Calculated properties

r²SCAN run on Sr3Ag3Au in No. 12 finished: E_above_hull = 35 meV per atom, cohesive energy (E_coh) = 2.90 eV/atom, N(E_F) = 0.53 per eV per atom, unrenormalised electronic heat capacity coefficient = 8.68 mJ/(mol K²), mass density = 6.41 g/cm³, formation energy E_f calculated with spin–orbit coupling (SOC) = -0.407 eV/atom
PBEsol+DMFT run on Hf4WMn5 in No. 123 finished: electronic specific heat coefficient = 31.88 mJ/(mol K²)
PBEsol+DMFT run on TiNb2 in Cmmm finished: electronic specific heat coefficient = 14.118 mJ/(mol K²)
PBEsol+DMFT run on CrPt12 in No. 204 (remark: not the ground state) finished: electronic specific heat coefficient = 52.71 mJ/(mol K²)
r2SCAN+rVV10 run on Si-La-Ti-Al-O glass (cation ratio Si:La:Ti:Al = 50:21:19:10) (remark: a learned potential made the glass) finished: lattice vibrational entropy at 300 K = 2.04 k_B per atom, zero-point vibrational energy = 87.4 meV per atom
PBEsol+DMFT run on PtNi7 in No. 187, ε_[11-20] = +0.5%, uniaxial finished: electronic specific heat coefficient = 137.44 mJ/(mol K²)
r²SCAN run on C15 CaPt2 finished: E_above_hull = 0.0 meV per atom, cohesive energy (E_coh) = 5.51 eV/atom, N(E_F) = 0.68 per eV per atom, unrenormalised electronic heat capacity coefficient = 4.80 mJ/(mol K²), mass density = 12.76 g/cm³, formation energy E_f calculated with spin–orbit coupling (SOC) = -1.002 eV/atom
r²SCAN run on Y6PdZn in No. 139 finished: E_above_hull = 74 meV per atom, cohesive energy (E_coh) = 4.06 eV/atom, N(E_F) = 0.98 per eV per atom, unrenormalised electronic heat capacity coefficient = 18.48 mJ/(mol K²), mass density = 5.22 g/cm³
PBEsol+DMFT run on Ni5Au2Sb in No. 139, using the Ni5Mn2Sb cell parameters finished: electronic specific heat coefficient = 20.328 mJ/(mol K²)
r2SCAN+rVV10 run on CuHg2AlTe4 in No. 31 finished: phonon entropy at 50 K = 82.4 J/(mol K), phonon entropy at 100 K = 170.4 J/(mol K), phonon entropy at 200 K = 288.8 J/(mol K), phonon entropy at 298 K = 363.2 J/(mol K), phonon entropy at 600 K = 500.0 J/(mol K), phonon entropy at 1000 K = 601.6 J/(mol K)
r²SCAN run on Y6UO12 in No. 148 finished: constant-volume heat capacity at 50 K = 53 J/(mol K), constant-volume heat capacity at 100 K = 158 J/(mol K), constant-volume heat capacity at 200 K = 310 J/(mol K), constant-volume heat capacity at 298 K = 380 J/(mol K), constant-volume heat capacity at 600 K = 446 J/(mol K), constant-volume heat capacity at 1000 K = 464 J/(mol K)
PET-MAD, harmonic, at constant volume, on a structure that the potential relaxed and DFT didn't run on BiGa3O6 in No. 36 finished: constant-volume heat capacity C_V at 298 K (MLIP, harmonic approximation) = 191 J/(mol K)